First-principles data

At the DFT-r2SCAN level, the (111) cubic Ba₄Cu₃Ge₂₀ surface (space group Pm3̄n) (Ge-terminated, with 3 Ge beneath) shows a work function of 4.45 eV. According to r2SCAN+rVV10, defect chalcopyrite CdIn₂Te₄ has an energy of formation of -0.47 eV per atom. According to DFT-r2SCAN, amorphous B₂₈Co₅₈Ta₅W₉ alloy (remark: a learned potential made the glass) has a harmonic heat capacity (500 K) of 0.369 J/(g K) and a harmonic heat capacity (600 K) of 0.377 J/(g K). According to DFT-r2SCAN, an As(Ga)-As(Ga) pair in zinc-blende GaAs (remark: the host may rearrange around As_Ga–As_Ga(0); at or just beyond a band edge in HSE06) has a transition level above valence band (0/-2) of 1.19 eV. At the DFT-r2SCAN level, tetragonal Ti₂PdPtCu₂Al₂ (space group P4̄m2) shows a permittivity at 633 nm (ε1) of 1.4 and a permittivity at 633 nm (ε2) of 18. According to r2SCAN+rVV10, tetragonal Fr₅AgCl₄ (space group I4/mmm) has an energy of formation of -1.71 eV per atom. According to DFT-r2SCAN, orthorhombic Sc₂Ag₄Zn₅ (space group Fmmm) has a states at the Fermi level of 0.57 per eV per atom. At the DFT-PBEsol level, orthorhombic TlGaS₂ (space group I222) shows a volume of 22.8 Å³ per atom. At the rev-vdW-DF2 level, the (100) tetragonal MnFeAl surface (space group P4/nmm) (7.0 Å slab) shows a density of states within about 0.2 eV of the Fermi level of 0.925 states/eV per atom, a spin polarisation near the Fermi level of -1.12 % and a largest spin moment on one atom of 3.142 μB. According to SCAN+rVV10, orthorhombic Ba₂HfZrF₁₂ (space group C222) (remark: doubtful) has a hole mass (harmonic mean over directions) of 1.854 m_e. According to DFT-PBEsol, orthorhombic RaMg₂SeS₂ (space group Immm) has a lowest optical phonon at the zone centre (negative if imaginary) of 54.79 cm⁻¹, a mean electronic relative permittivity of 5.474 and a long-wavelength refractive index (mean over directions) of 2.340. According to r2SCAN+rVV10 with HSE06 band edges, the V(Ag) defect in monoclinic Ag₂Al₂Te₃S (space group C2) (at the defect's most favorable μ limit) has a formation energy with Fermi level at valence band top (charge 0) of 0.95 eV and a formation energy with Fermi level at valence band top (charge -1) of 1.02 eV. At the r2SCAN+rVV10 level, tetragonal Ca₅TeSe₄ (space group I4/m) (300 K) shows a lattice thermal conductivity of 8.2 W/(m K), an isotopically pure lattice thermal conductivity of 8.6 W/(m K), a lattice thermal conductivity in 100 nm grains of 4.9 W/(m K), a lattice thermal diffusivity of 5.6 mm²/s, an isochoric heat capacity of 1.46 MJ/(m³ K) and a heat capacity weighted anharmonic linewidth percent of frequency of 1.0. At the DFT-r2SCAN level, the (221) surface of L12 ScAl3 (space group Pm-3m) shows a work function of 4.04 eV. At the DFT-r2SCAN level, the I(Te) defect in zinc-blende HgTe (substituted fraction x = 1/16) shows a calculated gap between filled and empty levels of 0.000 eV. According to DFT-r2SCAN, zinc-blende BeSe (space group F4̄3m) has a volume of 17.3 Å³ per atom. At the DFT-r2SCAN level, the (112̄0) rhombohedral Sr₂RuIrO₆ surface (space group R3̄) (terminated by 2 O, with O beneath) shows a work function of 4.84 eV. At the r2SCAN+rVV10 with HSE06 band edges level, Si on Ga's site in AgZnGaTe3 (space group Cm) (in the growth that favours it most) shows a formation energy with Fermi level in mid gap of 0.83 eV. According to HSE06 + spin-orbit coupling, orthorhombic TiSnS₃ (space group Pnma) has a undoped Seebeck coefficient (a, 600 K) of 667 μV/K, a undoped Seebeck coefficient (a, 900 K) of 450 μV/K, a undoped Seebeck coefficient (b, 600 K) of -237 μV/K, a undoped Seebeck coefficient (b, 900 K) of -160 μV/K, a undoped Seebeck coefficient (c, 600 K) of 682 μV/K and a undoped Seebeck coefficient (c, 900 K) of 488 μV/K. At the r2SCAN+rVV10 level, hexagonal Li₃As (space group P6₃/mmc) shows a shear modulus of 33 GPa and a Young's modulus of 77 GPa. According to HSE06 + spin-orbit coupling, electrons in Mg2PN3 (space group Cmc21) has a Seebeck coefficient at 300 K (doping 1e+18 per cm³) of -376 μV/K, a Seebeck coefficient at 300 K (doping 1e+19 per cm³) of -188 μV/K, a Seebeck coefficient at 300 K (doping 1e+20 per cm³) of -65 μV/K and a Seebeck coefficient at 300 K (doping 1e+21 per cm³) of -48 μV/K. According to r2SCAN+U, NiSb2O4 (space group P42/mbc) (at 300 K) has a lattice thermal conductivity (a) of 2.7 W/(m K), a lattice thermal conductivity (b) of 2.7 W/(m K) and a lattice thermal conductivity (c) of 3.7 W/(m K). According to DFT-r2SCAN, tetragonal V₂O(PO₄) has a mean spins with what they induce (V) of 2.49 μB. At the DFT-r2SCAN level, orthorhombic Mg₆In₅Bi (space group Immm) shows an electrons per atom (filled shells, Bi 6p) of 3.9 and a band centre from the Fermi level (filled shells, Bi 6p) of -3.26 eV.